DFT results

compound	space group	functional	result
Hf2WNbO8	#65	PET-OMat-S (machine-learned potential)	volume of the conventional unit cell (24 atoms) 305.7 Å³
PbVNSb	#156	PET-OMat-S (machine-learned potential)	volume of the conventional unit cell (4 atoms) 82.76 Å³